DFT results

Within r2SCAN, Ag3VO4 (C2/c) is found to have a cell volume V (Z = 4) of 462.4 Å³.
W3Mo3Pt2 (P-4m2) was studied in r2SCAN, where its unit cell volume equals 123.9 Å³ and its number of atoms in the cell equals 8.
Co5Al4Si (#123) was studied in r2SCAN, where its unit cell volume (10 atoms) equals 111.3 Å³ and its volume per atom equals 11.13 Å³.
FrPdH2 (#63) was studied in PBEsol, where its unit-cell volume equals 355.6 Å³, its number of atoms in the cell equals 16 and its volume per atom equals 22.22 Å³.
Within r2SCAN, V6Mo (C2/m) is found to have a unit-cell volume (14 atoms) of 191.2 Å³.
Ti4TaMo2Al9 (#47) was studied in LDA, where its unit cell volume equals 242.1 Å³ and its number of formula units Z equals 1.
Within AM05, ScAgSi (P-6m2) is found to have a volume of the unit cell (Z = 1) of 51.09 Å³ and a volume per atom of 17.03 Å³.
CaWON2 (#1) was studied in r2SCAN, where its cell volume V equals 242.8 Å³ and its number of formula units Z equals 4.
NbWSi4 (#38) was studied in PBE, where its cell volume V equals 173.8 Å³, its number of formula units Z equals 2 and its volume per atom equals 14.48 Å³.
LaAuSb2 (P4/nmm) was studied in HSE06+D3, where its volume of the unit cell equals 195.8 Å³ and its number of formula units Z equals 2.
LiLaSnP2 (#47) was studied in PBEsol, where its volume of the conventional unit cell (5 atoms) equals 102.2 Å³.
Within PBEsol, In7Pb2 (P-31m) is found to have a volume of the conventional unit cell of 240.3 Å³ and a number of atoms in the cell of 9.
Within PBE, RuNi3Si2 (P-3m1) is found to have a unit cell volume (6 atoms) of 69.32 Å³ and a volume per atom of 11.55 Å³.
Within MACE-MPA-0 (machine-learned potential), W2AlC (#194) is found to have a unit cell volume (8 atoms) of 105.9 Å³.
NbRhPtAg (#119) was studied in PBEsol, where its cell volume equals 122.5 Å³ and its number of atoms in the cell equals 8.
Within PBEsol, BaCaNH (#186) is found to have a unit-cell volume (Z = 2) of 151.2 Å³.
Within PBEsol, AuAgCl6 (#149) is found to have a cell volume V (8 atoms) of 181.9 Å³.
Ti6IrAu (#200) was studied in MACE-MPA-0 (machine-learned potential), where its volume of the unit cell (8 atoms) equals 126.8 Å³.
Within PW91, zinc-blende ZnSe is found to have a volume of the unit cell of 187.0 Å³ and a number of formula units Z of 4.
CsRbY2Se4 (P-6m2) was studied in vdW-DF3-opt1, where its cell volume equals 243.1 Å³ and its number of formula units Z equals 1.
Within HSE06, InAlB2P4 (#25) is found to have a unit-cell volume of 133.7 Å³ and a number of atoms in the cell of 8.
Within PBEsol, Ni7Sb (#225) is found to have a volume of the conventional unit cell of 365.8 Å³ and a number of atoms in the cell of 32.
Within PET-OMat-S (machine-learned potential), LaYRh6Al4 (#191) is found to have a conventional cell volume of 208.6 Å³ and a number of formula units Z of 1.
Within r2SCAN+U, Zn3FeO4 (#6) is found to have a unit cell volume of 96.08 Å³ and a number of atoms in the cell of 8.